{"compound": "glassy B₄₈N₃₉C₁₃ (3.109 g/cm3)", "method": "r²SCAN+rVV10", "remark": "a learned potential made the glass; the glass is under strong stress", "vibrational contribution to the entropy at 300 K [k_B per atom]": 0.616, "zero-point energy (ZPE) [meV per atom]": 150}
{"compound": "amorphous As17Se58Te13S12", "method": "r²SCAN+rVV10", "remark": "a learned potential made the glass", "vibrational contribution to the entropy at 300 K [k_B per atom]": 5.21, "zero-point energy (ZPE) [meV per atom]": 25.8}
{"compound": "glassy 70.1HfO₂–16.2Sc₂O₃–13.6La₂O₃ (mol%)", "method": "r²SCAN+rVV10", "remark": "a learned potential made the glass", "vibrational contribution to the entropy at 300 K [k_B per atom]": 2.54, "zero-point energy (ZPE) [meV per atom]": 63.8}
{"compound": "amorphous Si52H48 at 2.115 g/cm³", "method": "r²SCAN+rVV10", "remark": "a learned potential made the glass", "vibrational contribution to the entropy at 300 K [k_B per atom]": 1.61, "zero-point energy (ZPE) [meV per atom]": 136}
{"compound": "glassy 24.2Al₂O₃–39.8SnO₂–36ZnO (mol%)", "method": "r²SCAN+rVV10", "remark": "a learned potential made the glass", "vibrational contribution to the entropy at 300 K [k_B per atom]": 2.18, "zero-point energy (ZPE) [meV per atom]": 74.9}
{"compound": "glassy 21.2Ta₂O₅–8.5TiO₂–70.3TeO₂ (mol%)", "method": "r²SCAN+rVV10", "remark": "a learned potential made the glass", "vibrational contribution to the entropy at 300 K [k_B per atom]": 2.67, "zero-point energy (ZPE) [meV per atom]": 66.4}
{"compound": "glassy Si₀.₇₄Y₀.₁₅Ca₀.₁₁O₀.₇₆₁N₀.₇₀₃", "method": "r²SCAN+rVV10", "remark": "a learned potential made the glass", "vibrational contribution to the entropy at 300 K [k_B per atom]": 1.68, "zero-point energy (ZPE) [meV per atom]": 97.3}
{"compound": "glassy 58ZrO₂–30TiO₂–12SiO₂ (mol%)", "method": "r²SCAN+rVV10", "remark": "a learned potential made the glass", "vibrational contribution to the entropy at 300 K [k_B per atom]": 2.09, "zero-point energy (ZPE) [meV per atom]": 74.9}
{"compound": "glassy 87HfO₂–9.6Ta₂O₅–3.4Al₂O₃ (mol%)", "method": "r²SCAN+rVV10", "remark": "a learned potential made the glass", "vibrational contribution to the entropy at 300 K [k_B per atom]": 2.39, "zero-point energy (ZPE) [meV per atom]": 69.8}
{"compound": "amorphous Al50Si50 oxynitride with 19% N", "method": "r²SCAN+rVV10", "remark": "a learned potential made the glass", "vibrational contribution to the entropy at 300 K [k_B per atom]": 1.54, "zero-point energy (ZPE) [meV per atom]": 99.5}
{"compound": "glassy Sb₅₄Te₄₆", "method": "r²SCAN+rVV10", "remark": "a learned potential made the glass", "vibrational contribution to the entropy at 300 K [k_B per atom]": 6.04, "zero-point energy (ZPE) [meV per atom]": 17.0}
{"compound": "glassy Ge₁₄Ga₈Te₇₈", "method": "r²SCAN+rVV10", "remark": "a learned potential made the glass", "vibrational contribution to the entropy at 300 K [k_B per atom]": 5.81, "zero-point energy (ZPE) [meV per atom]": 19.3}
{"compound": "glassy 34.2Ta₂O₅–65.8TeO₂ (mol%)", "method": "r²SCAN+rVV10", "remark": "a learned potential made the glass", "vibrational contribution to the entropy at 300 K [k_B per atom]": 2.65, "zero-point energy (ZPE) [meV per atom]": 67.2}
{"compound": "glassy 33.3Ga₂O₃–40GeO₂–26.7WO₃ (mol%)", "method": "r²SCAN+rVV10", "remark": "a learned potential made the glass", "vibrational contribution to the entropy at 300 K [k_B per atom]": 2.41, "zero-point energy (ZPE) [meV per atom]": 74.9}
{"compound": "glassy Hf₀.₅₄Al₀.₂₃Sr₀.₂₃O₀.₆₆₂N₀.₆₆₂", "method": "r²SCAN+rVV10", "remark": "a learned potential made the glass", "vibrational contribution to the entropy at 300 K [k_B per atom]": 2.50, "zero-point energy (ZPE) [meV per atom]": 68.7}
{"compound": "glassy 75HfO₂–13SiO₂–12GeO₂ (mol%)", "method": "r²SCAN+rVV10", "remark": "a learned potential made the glass", "vibrational contribution to the entropy at 300 K [k_B per atom]": 2.31, "zero-point energy (ZPE) [meV per atom]": 73.7}
{"compound": "glassy 60.6SnO₂–29Ga₂O₃–10.3ZnO (mol%)", "method": "r²SCAN+rVV10", "remark": "a learned potential made the glass", "vibrational contribution to the entropy at 300 K [k_B per atom]": 2.33, "zero-point energy (ZPE) [meV per atom]": 69.3}
{"compound": "glassy Ga₂₂Sn₂₄Te₅₄", "method": "r²SCAN+rVV10", "remark": "a learned potential made the glass", "vibrational contribution to the entropy at 300 K [k_B per atom]": 5.72, "zero-point energy (ZPE) [meV per atom]": 19.2}
{"compound": "glassy Si₇₆H₂₄ (2.240 g/cm3)", "method": "r²SCAN+rVV10", "remark": "a learned potential made the glass", "vibrational contribution to the entropy at 300 K [k_B per atom]": 2.06, "zero-point energy (ZPE) [meV per atom]": 95.7}
{"compound": "glassy Hf₀.₆₈Al₀.₂Zr₀.₁₂O₁.₂N₀.₄₆₇", "method": "r²SCAN+rVV10", "remark": "a learned potential made the glass", "vibrational contribution to the entropy at 300 K [k_B per atom]": 2.30, "zero-point energy (ZPE) [meV per atom]": 71.9}
{"compound": "glassy 51.8In₂O₃–26.8Ga₂O₃–21.4SnO₂ (mol%)", "method": "r²SCAN+rVV10", "remark": "a learned potential made the glass", "vibrational contribution to the entropy at 300 K [k_B per atom]": 2.56, "zero-point energy (ZPE) [meV per atom]": 64.3}
{"compound": "melt-quenched amorphous Fe₅₃B₃₃Co₁₄", "method": "r2SCAN", "remark": "a learned potential made the glass", "vibrational contribution to the entropy at 300 K [k_B per atom]": 2.67, "zero-point energy (ZPE) [meV per atom]": 56.9}
{"compound": "glassy C₇₉H₂₁ (2.713 g/cm3)", "method": "r²SCAN+rVV10", "remark": "a learned potential made the glass; the glass is under strong stress", "vibrational contribution to the entropy at 300 K [k_B per atom]": 0.433, "zero-point energy (ZPE) [meV per atom]": 208}
{"compound": "glassy 71SiO₂–15.5B₂O₃–13.5P₂O₅ (mol%)", "method": "r²SCAN+rVV10", "remark": "a learned potential made the glass; the cells have voids", "vibrational contribution to the entropy at 300 K [k_B per atom]": 1.71, "zero-point energy (ZPE) [meV per atom]": 111}